DFT results

r2SCAN+rVV10 predicts that SrV2F12 (strontium vanadium fluoride) in P-4m2 has an out-of-plane distance between a layer's outermost nuclei of 7.79 Å, a relaxation strain of the exfoliated layer of 0.0 %, a centre-to-centre layer separation in the crystal of 8.03 Å and a shortest interatomic distance between layers of 2.90 Å.
r2SCAN+rVV10 gives RhBi2 in P-1 an out-of-plane distance between a layer's outermost nuclei of 3.28 Å, a centre-to-centre layer separation in the crystal of 6.31 Å and a shortest interatomic distance between layers of 3.58 Å.
r2SCAN+rVV10 gives CIPSe in P-31c an out-of-plane distance between a layer's outermost nuclei of 3.39 Å, a relaxation strain of the exfoliated layer of 0.0 %, a centre-to-centre layer separation in the crystal of 6.66 Å and a shortest interatomic distance between layers of 3.82 Å.
r2SCAN+rVV10 gives Au2P2S6 in C2/m an out-of-plane distance between a layer's outermost nuclei of 3.64 Å, a centre-to-centre layer separation in the crystal of 6.55 Å and a shortest interatomic distance between layers of 3.53 Å.